Formula; Symmetry; Method; Result
Ti4ON3; Pm-3m; DFT-r2SCAN; "mean on-site interatomic force constant (IFC) for Ti 164 N/m; mean on-site interatomic force constant (IFC) for O 194 N/m; mean on-site interatomic force constant (IFC) for N 227 N/m"
Ti2O(PO4)2; C2/m; DFT-r2SCAN; "mean on-site interatomic force constant (IFC) for Ti 363 N/m; mean on-site interatomic force constant (IFC) for P 970 N/m; mean on-site interatomic force constant (IFC) for O 342 N/m"
NdScGe; I4/mmm; DFT-r2SCAN; "mean on-site interatomic force constant (IFC) for Nd 89 N/m; mean on-site interatomic force constant (IFC) for Sc 85 N/m; mean on-site interatomic force constant (IFC) for Ge 88 N/m"
La2MgNiO6; R-3; r²SCAN+U; "mean on-site interatomic force constant (IFC) for La 174 N/m; mean on-site interatomic force constant (IFC) for Mg 203 N/m; mean on-site interatomic force constant (IFC) for Ni 585 N/m; mean on-site interatomic force constant (IFC) for O 186 N/m"
Cu4TiSe4; I-42m; DFT-r2SCAN; "mean on-site interatomic force constant (IFC) for Cu 68 N/m; mean on-site interatomic force constant (IFC) for Ti 240 N/m; mean on-site interatomic force constant (IFC) for Se 146 N/m"
SrV2O(PO4)2; Pnma; r²SCAN+U; "mean on-site interatomic force constant (IFC) for Sr 125 N/m; mean on-site interatomic force constant (IFC) for V 314 N/m; mean on-site interatomic force constant (IFC) for P 1020 N/m; mean on-site interatomic force constant (IFC) for O 334 N/m"
Lu2MgS4; Fd-3m; DFT-r2SCAN; "mean on-site interatomic force constant (IFC) for Lu 149 N/m; mean on-site interatomic force constant (IFC) for Mg 90 N/m; mean on-site interatomic force constant (IFC) for S 119 N/m"
Ni4Ir; I4/m; DFT-r2SCAN; "mean on-site interatomic force constant (IFC) for Ni 151 N/m; mean on-site interatomic force constant (IFC) for Ir 227 N/m"
PtAlCrO6; P42nm; DFT-r2SCAN; "mean on-site interatomic force constant (IFC) for Pt 744 N/m; mean on-site interatomic force constant (IFC) for Al 265 N/m; mean on-site interatomic force constant (IFC) for Cr 363 N/m; mean on-site interatomic force constant (IFC) for O 269 N/m"
Pr2Ru2O7; Fd-3m; DFT-r2SCAN; "mean on-site interatomic force constant (IFC) for Pr 215 N/m; mean on-site interatomic force constant (IFC) for Ru 382 N/m; mean on-site interatomic force constant (IFC) for O 177 N/m"
Ti2Ni2AlSb; I-42d; DFT-r2SCAN; "mean on-site interatomic force constant (IFC) for Ti 165 N/m; mean on-site interatomic force constant (IFC) for Ni 169 N/m; mean on-site interatomic force constant (IFC) for Al 147 N/m; mean on-site interatomic force constant (IFC) for Sb 204 N/m"
CoMn3O8; R-3m; r²SCAN+U+rVV10; "mean on-site interatomic force constant (IFC) for Co 506 N/m; mean on-site interatomic force constant (IFC) for Mn 459 N/m; mean on-site interatomic force constant (IFC) for O 253 N/m"
Sr2MgMoO6 (strontium magnesium molybdate); P21/c; DFT-r2SCAN; "mean on-site interatomic force constant (IFC) for Sr 99 N/m; mean on-site interatomic force constant (IFC) for Mg 181 N/m; mean on-site interatomic force constant (IFC) for Mo 586 N/m; mean on-site interatomic force constant (IFC) for O 199 N/m"
V2O4F; Cc; r²SCAN+U; "mean on-site interatomic force constant (IFC) for V 612 N/m; mean on-site interatomic force constant (IFC) for O 262 N/m; mean on-site interatomic force constant (IFC) for F 146 N/m"
Ba2CaAl2P4; C2/m; r²SCAN+rVV10; "mean on-site interatomic force constant (IFC) for Ba 63 N/m; mean on-site interatomic force constant (IFC) for Ca 91 N/m; mean on-site interatomic force constant (IFC) for Al 147 N/m; mean on-site interatomic force constant (IFC) for P 122 N/m"
LaB2C2; P4/mbm; DFT-r2SCAN; "mean on-site interatomic force constant (IFC) for La 144 N/m; mean on-site interatomic force constant (IFC) for B 361 N/m; mean on-site interatomic force constant (IFC) for C 391 N/m"